DFT results

compound & symmetry & functional & remark & result & experiment \\
\hline
La$_6$Co$_{13}$Sb & No. 140 & r2SCAN meta-GGA & - & density 7.54 g/cm³ & - \\
β-CaCr$_2$O$_4$ & - & r2SCAN+U & - & density 4.82 g/cm³; energy above competing phases -71 meV/atom & density 4.87 g/cm³ (β) \\
YScO$_3$ & No. 185 & r2SCAN meta-GGA & - & density 4.52 g/cm³; energy above competing phases 24 meV/atom; cohesive energy 7.18 eV/atom & YScO3 (perovskite, Pnma): density 4.931 g/cm³ (from unit-cell volume) \\
PbMoO$_3$ & No. 227 & r2SCAN+U & - & density 8.14 g/cm³; energy above competing phases 57 meV/atom; states at Fermi level 0.21 per eV per atom & - \\
a-Sn$_{23.1}$Mg$_{11.2}$Zn$_{4.2}$O$_{61.5}$ & - & r2SCAN+rVV10 & a learned potential made the glass & density 5.772 g/cm³; Young's modulus 132.589 GPa; mean coordination of the cations 5.487; mean bond length 2.059 Å; formation energy -2.012 eV/atom & - \\
BaThSbS & P4/nmm & r2SCAN+rVV10 & - & density 6.80 g/cm³; energy above competing phases 30 meV/atom; cohesive energy 5.35 eV/atom; states at Fermi level 0.38 per eV per atom & - \\
Ba$_2$AgTaO$_5$ & No. 146 & r2SCAN meta-GGA & - & density 7.09 g/cm³; energy above competing phases 46 meV/atom; cohesive energy 5.92 eV/atom & - \\
Ta5Ti3C4 & Cm & r2SCAN meta-GGA & - & density 11.23 g/cm³; mean distance to the nearest neighbour 2.160 Å; lattice constant a 10.73 Å; lattice constant b 6.152 Å; lattice constant c 4.916 Å; β of the conventional cell 91.15 ° & - \\